Simulation summary

Compound  Space group  System  Theory  Computed energy gap [eV]
HgCs₂TeBr₆  Fm3̄m, No. 225  -  r2SCAN+rVV10  0.0
TiZnCu₂S₄  I4̄, No. 82  -  DFT-PBEsol  0.7
Al₃MoY₄  I4/mmm, No. 139  -  SCAN  0.0
YLaH₂Cl₄  P6̄m2, No. 187  -  r2SCAN+rVV10  4.3
AlWNb₆  Cmmm, No. 65  -  DFT-HSE06  0.0
CdK₆O₄  P6₃mc, No. 186  -  DFT-HSE06  3.0
NbAsS  Immm, No. 71  uniaxial strain ∥ [001]: +3%  DFT-PBEsol  0.0
C₄H₁₀O₃S  P2₁/c, No. 14  -  DFT-HSE06  6.1
Ba3V2O7  I4/mmm  -  DFT-r2SCAN  0.0
monoclinic fergusonite lutetium orthoniobate  -  uniaxial strain ∥ [010]: +2%  DFT-HSE06  5.3
BiZnFr  P6̄m2, No. 187  -  DFT-HSE06  0.0
La2YO4Br  P4/mmm  -  DFT-HSE06  3.7
TaNbMo8  P-1  -  DFT-HSE06  0.0
HfCuKSe₂S  Cmcm, No. 63  -  DFT-HSE06  1.3
Mg₃Ag₂F₈  C2/m, No. 12  -  DFT-HSE06  4.6
Rh3Pd  I4/mmm  -  DFT-HSE06  0.0
Ag₃TeS₃  P2₁/m, No. 11  -  DFT-HSE06  0.0
Ir₃RuZr₂Si₄  P4̄m2, No. 115  -  DFT-r2SCAN  0.0
MnBa₂F₆  P3̄m1, No. 164  -  r2SCAN+U  4.9
Lu₂YFr₃S₆  C2/m, No. 12  at 4 GPa  DD-r2SCANH  3.5
CdHgF₆  R3̄, No. 148  -  DFT-HSE06  2.2
PbSnHf₄As₆  I4̄2m, No. 121  -0.8% biaxial strain parallel to (100)  DFT-r2SCAN  0.0
In₃Cr₂Hf₃  Immm, No. 71  ferromagnetic (001) planes stacked antiferromagnetically  DFT-HSE06  0.0
AlGa₃P₄  Pm, No. 6  -  DFT-HSE06  2.2